1. C-type Y$_{2}$O$_{3}$, native O interstitial: r²SCAN with HSE06 band edges 0–0 transition energy for electron capture starting from charge state 0 3.58 eV, Franck–Condon shift for electron capture at charge 0 3.77 eV
2. Ca$_{4}$LaO$_{10}$B$_{3}$ [Cm, monoclinic], Mg-for-La substitution: r²SCAN with HSE06 band edges 0–0 transition energy for electron capture starting from charge state 0 4.60 eV, Franck–Condon shift for electron capture at charge 0 1.44 eV, mean phonon energy ħω for electron capture at q = 0 78 meV, lower-bound estimate of the Huang–Rhys parameter S for electron trapping in charge state 0 18.5, classical barrier for nonradiative electron capture in the 0 charge state 1.72 eV, peak emission energy E$_{em}$ for electron capture at charge 0 (if radiative) 3.15 eV
3. ordered Mg$_{0.5}$Cd$_{0.5}$Te [P3m1, trigonal], F-for-Te substitution, Wyckoff site 1b, x = 1/3, y = 2/3, z = 0.12: r²SCAN+rVV10 with HSE06 band edges ZPL for capture of a valence-band hole (initial charge state -1) 1.27 eV, structural relaxation energy after a defect of charge -1 captures a hole 0.77 eV, emission maximum assuming radiative hole capture by a center of charge -1 0.50 eV, 300 K emission peak width (FWHM) for capture of a VBM hole by the -1 charge state 0.48 eV
4. O1-NiO2 [P-3m1], interstitial H: r²SCAN+rVV10 with HSE06 band edges (remark: further charges may be stable) ZPL for capture of a valence-band hole (initial charge state 0) 2.08 eV, structural relaxation energy after a defect of charge 0 captures a hole 0.36 eV, average phonon energy for hole capture in charge state 0 58 meV, S (Huang–Rhys, lower bound) for h⁺ capture at q = 0 6.2, classical energy barrier for hole capture by multiphonon emission at charge 0 2.08 eV, emission maximum assuming radiative hole capture by a center of charge 0 1.72 eV
5. olivine-type Al$_{2}$MgS$_{4}$, Eu-for-Mg substitution: r²SCAN with HSE06 band edges 0–0 transition energy for electron capture starting from charge state +1 2.48 eV, Franck–Condon shift for electron capture at charge +1 0.25 eV, mean phonon energy ħω for electron capture at q = +1 47 meV, lower-bound estimate of the Huang–Rhys parameter S for electron trapping in charge state +1 5.5, classical barrier for nonradiative electron capture in the +1 charge state 4.87 eV, peak emission energy E$_{em}$ for electron capture at charge +1 (if radiative) 2.23 eV
6. GaMgAgF$_{6}$ [P$\bar{3}$1c, trigonal], H in an interstitial position: r²SCAN with HSE06 band edges ZPL for capture of a valence-band hole (initial charge state -1) 2.73 eV, structural relaxation energy after a defect of charge -1 captures a hole 1.79 eV, classical energy barrier for hole capture by multiphonon emission at charge -1 0.12 eV
7. HgCu$_{2}$O$_{4}$ [I4$_{1}$/a, tetragonal], F-for-O substitution: r²SCAN with HSE06 band edges (remark: further charges may be stable) ZPL for capture of a valence-band hole (initial charge state 0) 1.19 eV, structural relaxation energy after a defect of charge 0 captures a hole 0.09 eV, emission maximum assuming radiative hole capture by a center of charge 0 1.10 eV, 300 K emission peak width (FWHM) for capture of a VBM hole by the 0 charge state 0.16 eV
8. magnesite (MgCO3) [R-3c], Sc on Mg's site: r²SCAN with HSE06 band edges ZPL for capture of a valence-band hole (initial charge state 0) 5.65 eV, structural relaxation energy after a defect of charge 0 captures a hole 0.87 eV, average phonon energy for hole capture in charge state 0 100 meV, S (Huang–Rhys, lower bound) for h⁺ capture at q = 0 8.7, classical energy barrier for hole capture by multiphonon emission at charge 0 6.58 eV, emission maximum assuming radiative hole capture by a center of charge 0 4.78 eV
9. monoclinic Ga$_{2}$CaO$_{4}$, Ga-on-Ca antisite defect, 4e site (0.46, 0.24, 0.15): r²SCAN with HSE06 band edges (remark: further charges may be stable) ZPL for capture of a valence-band hole (initial charge state -1) 3.98 eV, structural relaxation energy after a defect of charge -1 captures a hole 1.27 eV, average phonon energy for hole capture in charge state -1 48 meV, S (Huang–Rhys, lower bound) for h⁺ capture at q = -1 26.3, classical energy barrier for hole capture by multiphonon emission at charge -1 1.44 eV, emission maximum assuming radiative hole capture by a center of charge -1 2.71 eV
10. yttrium aluminum garnet (Al$_{5}$Y$_{3}$O$_{12}$), Ta-for-Y substitution: HSE06 ZPL for capture of a valence-band hole (initial charge state +1) 3.47 eV, structural relaxation energy after a defect of charge +1 captures a hole 0.97 eV, average phonon energy for hole capture in charge state +1 79 meV, S (Huang–Rhys, lower bound) for h⁺ capture at q = +1 12.3, classical energy barrier for hole capture by multiphonon emission at charge +1 1.60 eV, emission maximum assuming radiative hole capture by a center of charge +1 2.50 eV
11. ZnYPO [R$\bar{3}$m, rhombohedral], vacant O site: r²SCAN with HSE06 band edges (remark: further charges may be stable) 0–0 transition energy for electron capture starting from charge state +1 1.09 eV, Franck–Condon shift for electron capture at charge +1 0.35 eV, mean phonon energy ħω for electron capture at q = +1 35 meV, lower-bound estimate of the Huang–Rhys parameter S for electron trapping in charge state +1 9.8, classical barrier for nonradiative electron capture in the +1 charge state 0.40 eV, peak emission energy E$_{em}$ for electron capture at charge +1 (if radiative) 0.74 eV
12. Hf3TiO8 [P-1], N on O's site, site 2i at 0.04 0.03 0.62: r²SCAN with HSE06 band edges (remark: further charges may be stable) 0–0 transition energy for electron capture starting from charge state 0 3.17 eV, Franck–Condon shift for electron capture at charge 0 1.20 eV, mean phonon energy ħω for electron capture at q = 0 59 meV, lower-bound estimate of the Huang–Rhys parameter S for electron trapping in charge state 0 20.2, peak emission energy E$_{em}$ for electron capture at charge 0 (if radiative) 1.97 eV
13. alpha-Al$_{2}$O$_{3}$, Mg-for-Al substitution: HSE06 (remark: further charges may be stable) 0–0 transition energy for electron capture starting from charge state 0 7.38 eV, Franck–Condon shift for electron capture at charge 0 1.39 eV, mean phonon energy ħω for electron capture at q = 0 76 meV, lower-bound estimate of the Huang–Rhys parameter S for electron trapping in charge state 0 18.4, classical barrier for nonradiative electron capture in the 0 charge state 6.43 eV, peak emission energy E$_{em}$ for electron capture at charge 0 (if radiative) 5.98 eV
14. monoclinic HfO$_{2}$ [P2$_{1}$/c, monoclinic], Cu in an interstitial position: r²SCAN with HSE06 band edges (remark: further charges may be stable) 0–0 transition energy for electron capture starting from charge state +2 3.40 eV, Franck–Condon shift for electron capture at charge +2 1.27 eV, peak emission energy E$_{em}$ for electron capture at charge +2 (if radiative) 2.13 eV, luminescence band width at 300 K for capture of an electron by the defect with charge +2 0.70 eV
15. InLi$_{4}$AsO$_{6}$ [C2, monoclinic], N-for-O substitution, Wyckoff position 4c at (0.22, 0.3, 0.73): r²SCAN with HSE06 band edges 0–0 transition energy for electron capture starting from charge state 0 2.52 eV, Franck–Condon shift for electron capture at charge 0 1.34 eV, mean phonon energy ħω for electron capture at q = 0 67 meV, lower-bound estimate of the Huang–Rhys parameter S for electron trapping in charge state 0 19.9, classical barrier for nonradiative electron capture in the 0 charge state 0.26 eV, peak emission energy E$_{em}$ for electron capture at charge 0 (if radiative) 1.18 eV
16. Mg2Ga2SeS4 [P-3m1], Ga vacancy: r²SCAN+rVV10 with HSE06 band edges (remark: further charges may be stable) 0–0 transition energy for electron capture starting from charge state -2 0.42 eV, Franck–Condon shift for electron capture at charge -2 0.51 eV, mean phonon energy ħω for electron capture at q = -2 29 meV, lower-bound estimate of the Huang–Rhys parameter S for electron trapping in charge state -2 17.7, classical barrier for nonradiative electron capture in the -2 charge state 0.00 eV
17. VK$_{3}$O$_{3}$S [P2$_{1}$/m, monoclinic], vacant O site, Wyckoff 4f, x = 0.05, y = 0.52, z = 0.24: r²SCAN with HSE06 band edges ZPL for capture of a valence-band hole (initial charge state 0) 2.31 eV, structural relaxation energy after a defect of charge 0 captures a hole 0.62 eV, average phonon energy for hole capture in charge state 0 40 meV, S (Huang–Rhys, lower bound) for h⁺ capture at q = 0 15.6, classical energy barrier for hole capture by multiphonon emission at charge 0 1.15 eV, emission maximum assuming radiative hole capture by a center of charge 0 1.69 eV
18. GaS [R$\bar{3}$m, rhombohedral], vacant S site: r²SCAN+rVV10 with HSE06 band edges ZPL for capture of a valence-band hole (initial charge state -1) 1.48 eV, structural relaxation energy after a defect of charge -1 captures a hole 0.49 eV, average phonon energy for hole capture in charge state -1 24 meV, S (Huang–Rhys, lower bound) for h⁺ capture at q = -1 20.5, classical energy barrier for hole capture by multiphonon emission at charge -1 0.51 eV, emission maximum assuming radiative hole capture by a center of charge -1 0.99 eV
19. 3R-MoSe$_{2}$, H in an interstitial position: r²SCAN+rVV10 with HSE06 band edges ZPL for capture of a valence-band hole (initial charge state 0) 1.00 eV, structural relaxation energy after a defect of charge 0 captures a hole 0.06 eV, emission maximum assuming radiative hole capture by a center of charge 0 0.93 eV, 300 K emission peak width (FWHM) for capture of a VBM hole by the 0 charge state 0.14 eV
20. ordered GeSe$_{0.75}$S$_{0.25}$ [P$\bar{1}$, triclinic], F-for-Se substitution, 2i position, fractional coordinates 0.3, 0.81, 0.85: r²SCAN+rVV10 with HSE06 band edges ZPL for capture of a valence-band hole (initial charge state -1) 0.78 eV, structural relaxation energy after a defect of charge -1 captures a hole 0.20 eV, average phonon energy for hole capture in charge state -1 17 meV, S (Huang–Rhys, lower bound) for h⁺ capture at q = -1 11.4, classical energy barrier for hole capture by multiphonon emission at charge -1 0.43 eV, emission maximum assuming radiative hole capture by a center of charge -1 0.58 eV
21. IrSbP [P2$_{1}$/c, monoclinic], Se-for-P substitution: r²SCAN with HSE06 band edges (remark: further charges may be stable) ZPL for capture of a valence-band hole (initial charge state -1) 0.98 eV, structural relaxation energy after a defect of charge -1 captures a hole 0.32 eV, average phonon energy for hole capture in charge state -1 22 meV, S (Huang–Rhys, lower bound) for h⁺ capture at q = -1 14.4, classical energy barrier for hole capture by multiphonon emission at charge -1 0.34 eV, emission maximum assuming radiative hole capture by a center of charge -1 0.66 eV
22. Ho$_{3}$LiGe$_{2}$O$_{8}$F$_{2}$ [C2/c, monoclinic], vacant F site: r²SCAN with HSE06 band edges (remark: further charges may be stable) ZPL for capture of a valence-band hole (initial charge state 0) 4.90 eV, average phonon energy for hole capture in charge state 0 47 meV, emission maximum assuming radiative hole capture by a center of charge 0 3.67 eV
23. Ag$_{6}$W$_{3}$O$_{20}$Te$_{4}$ [C2/c, monoclinic], F-for-O substitution, 8f (0.08, 0.12, 0.95): r²SCAN with HSE06 band edges ZPL for capture of a valence-band hole (initial charge state -1) 2.30 eV, structural relaxation energy after a defect of charge -1 captures a hole 0.81 eV, average phonon energy for hole capture in charge state -1 41 meV, classical energy barrier for hole capture by multiphonon emission at charge -1 0.68 eV, emission maximum assuming radiative hole capture by a center of charge -1 1.49 eV, 300 K emission peak width (FWHM) for capture of a VBM hole by the -1 charge state 0.53 eV
24. BiTeI [P2$_{1}$/m, monoclinic], vacant Bi site: r²SCAN+rVV10 with HSE06 band edges ZPL for capture of a valence-band hole (initial charge state -3) 0.96 eV, structural relaxation energy after a defect of charge -3 captures a hole 0.33 eV, average phonon energy for hole capture in charge state -3 8 meV, S (Huang–Rhys, lower bound) for h⁺ capture at q = -3 41.3, classical energy barrier for hole capture by multiphonon emission at charge -3 0.29 eV, emission maximum assuming radiative hole capture by a center of charge -3 0.63 eV
25. Bi$_{4}$KF$_{13}$ [I$\bar{4}$, tetragonal], Mg-for-Bi substitution: r²SCAN with HSE06 band edges (remark: further charges may be stable) 0–0 transition energy for electron capture starting from charge state 0 5.03 eV, Franck–Condon shift for electron capture at charge 0 2.82 eV, mean phonon energy ħω for electron capture at q = 0 43 meV, lower-bound estimate of the Huang–Rhys parameter S for electron trapping in charge state 0 65.5, classical barrier for nonradiative electron capture in the 0 charge state 0.44 eV, peak emission energy E$_{em}$ for electron capture at charge 0 (if radiative) 2.22 eV
26. PdF$_{4}$ [Fdd2, orthorhombic], H in an interstitial position: r²SCAN with HSE06 band edges 0–0 transition energy for electron capture starting from charge state +1 1.52 eV, Franck–Condon shift for electron capture at charge +1 0.34 eV, peak emission energy E$_{em}$ for electron capture at charge +1 (if radiative) 1.17 eV, luminescence band width at 300 K for capture of an electron by the defect with charge +1 0.35 eV
27. chalcopyrite AlCuTe$_{2}$, Eu-for-Cu substitution: r²SCAN+rVV10 with HSE06 band edges (remark: further charges may be stable) ZPL for capture of a valence-band hole (initial charge state 0) 1.80 eV, structural relaxation energy after a defect of charge 0 captures a hole 0.53 eV, average phonon energy for hole capture in charge state 0 20 meV, S (Huang–Rhys, lower bound) for h⁺ capture at q = 0 26.4, classical energy barrier for hole capture by multiphonon emission at charge 0 0.75 eV, emission maximum assuming radiative hole capture by a center of charge 0 1.27 eV
28. marcasite FeS2 [Pnnm], interstitial H: r²SCAN with HSE06 band edges ZPL for capture of a valence-band hole (initial charge state -1) 1.18 eV, structural relaxation energy after a defect of charge -1 captures a hole 0.12 eV, emission maximum assuming radiative hole capture by a center of charge -1 1.07 eV, 300 K emission peak width (FWHM) for capture of a VBM hole by the -1 charge state 0.20 eV
29. SrGa2O4 [P21/c], O vacancy, site 4e at 0.45 0.14 0.47: r²SCAN with HSE06 band edges (remark: further charges may be stable) ZPL for capture of a valence-band hole (initial charge state +1) 2.58 eV, classical energy barrier for hole capture by multiphonon emission at charge +1 0.03 eV
30. ordered Mg$_{0.5}$Zn$_{0.5}$Se [Pmn2$_{1}$, orthorhombic], vacant Zn site: r²SCAN+rVV10 with HSE06 band edges 0–0 transition energy for electron capture starting from charge state -1 1.46 eV, Franck–Condon shift for electron capture at charge -1 0.48 eV, mean phonon energy ħω for electron capture at q = -1 30 meV, lower-bound estimate of the Huang–Rhys parameter S for electron trapping in charge state -1 16.2, classical barrier for nonradiative electron capture in the -1 charge state 0.49 eV, peak emission energy E$_{em}$ for electron capture at charge -1 (if radiative) 0.98 eV
31. Sn$_{7}$TiO$_{16}$ [Immm, orthorhombic], N-for-O substitution, 8l Wyckoff site, x = 0, y = 0.19, z = 0.12: r²SCAN with HSE06 band edges (remark: further charges may be stable) ZPL for capture of a valence-band hole (initial charge state -1) 2.14 eV, structural relaxation energy after a defect of charge -1 captures a hole 1.07 eV, average phonon energy for hole capture in charge state -1 60 meV, S (Huang–Rhys, lower bound) for h⁺ capture at q = -1 17.8, classical energy barrier for hole capture by multiphonon emission at charge -1 0.26 eV, emission maximum assuming radiative hole capture by a center of charge -1 1.07 eV
32. tetragonal TiBaO$_{3}$ [P4mm, tetragonal], vacant O site, crystallographic site 1b, atomic coordinates (0.5, 0.5, 0.04): HSE06 (remark: further charges may be stable; By its imaginary polar vibration the perfect crystal would distort at 0 K, and these numbers are for the undistorted form) ZPL for capture of a valence-band hole (initial charge state +1) 3.07 eV, structural relaxation energy after a defect of charge +1 captures a hole 0.83 eV, average phonon energy for hole capture in charge state +1 80 meV, S (Huang–Rhys, lower bound) for h⁺ capture at q = +1 10.4, classical energy barrier for hole capture by multiphonon emission at charge +1 1.51 eV, emission maximum assuming radiative hole capture by a center of charge +1 2.24 eV